| Compound | Space group | System | Method | Remark | Result |
|---|---|---|---|---|---|
| (201̄) Y₄Pt₉Al₂₄ surface | C2/m | - | r2SCAN | - | surface energy per unit area 1.6 J/m² |
| BaFe₂Se₃ | Pm | - | r2SCAN+rVV10 and PBEsol+U | signs depend on the cell's orientation | piezoelectric stress coefficient e11 0.32 C m⁻²; piezoelectric stress coefficient e12 0.07 C m⁻²; piezoelectric stress coefficient e13 0.01 C m⁻²; piezoelectric stress coefficient e15 0.07 C m⁻²; piezoelectric stress coefficient e24 -0.10 C m⁻²; piezoelectric stress coefficient e26 0.06 C m⁻² |
| Cs3Au3Bi2 | R-3m | - | r2SCAN+rVV10 | - | formation energy -0.4 eV per atom |
| Ba₃Rh₄Zn₄ | I4̄3m | - | r2SCAN | - | lightness (L*) 79; CIELAB red-green coordinate a* -2; yellowness (b*) -1; C*ab 2 |
| TaV₆Mo₂ | C2/m | - | r2SCAN | - | formation energy -0.1 eV per atom |
| amorphous Al62Si28Zr10 oxide | - | - | r2SCAN+rVV10 | a learned potential made the glass | high-frequency relative permittivity (ε∞) 2.80; εs 8.34 |
| K₃TiO₃(NH₂) | P1̄ | - | r2SCAN | - | electron effective mass along a direction 17° from [11̄0] 0.53 m_0; electron effective mass along a direction 7° from [110] 0.57 m_0; electron effective mass at 16° from the normal to the ab plane 0.61 m_0 |
| TiW₂MoAl₁₂ | Pmm2 | neutral missing Al atom (site 7 of 8), 32-atom host supercell, chemical potentials taken from the elemental phases | HSE06 | doubtful: it includes the strain energy of another functional's geometry | formation energy 0.9 eV |
| Ca4Sn3Te7 | R-3m | Na on Ca's site | a hydrogen-like model (on r2SCAN+rVV10's band mass) | a hydrogen-like estimate | acceptor ionisation energy (EA − EV) 0.00 eV; depth of the defect's deepest level from the nearer band edge 0.00 eV |
| GdScO₂ | R3̄m | at 12 gigapascals | PBEsol+SOC | - | net spin moment 1.7 Bohr magnetons per atom |
| monoclinic ZrO2 | P21/c | Ga on Zr's site next to Sr on Zr's site | PBE0 | the host may rearrange around Ga_Zr–Sr_Zr(0); the host may rearrange around Ga_Zr–Sr_Zr(-1) | (0/-) charge transition level above the VBM 1.00 eV |
| layered perovskite strontium pyroniobate | Cmc2₁ | - | r2SCAN | - | theoretical band gap of the nonpolar reference structure 2.83 eV |
| ZrAuInGa | Pmmm | - | r2SCAN | - | ratio of absorption cross-section to particle volume for a small sphere suspended in water at wavelengths of 400 to 700 nm 13 μm²/μm³; ratio of absorption cross-section to particle volume for a small sphere suspended in water at wavelengths of 700 to 1350 nm 5.5 μm²/μm³ |
| GeSi₈C₃ | Pmm2 | - | r2SCAN | - | electronic DOS in a window of about ±0.4 eV centered on the Fermi energy 0.080 states/eV per atom |
| Pd14AgSn | P4/mmm | - | r2SCAN | - | interband part of Im ε(ω) at a photon energy of 3 eV 9.6; interband part of Im ε(ω) at a photon energy of 5 eV 5.1 |
| Na₂Ni(PO₄)F | P2₁/c | - | r2SCAN+U | - | me* along b 19 m_0 |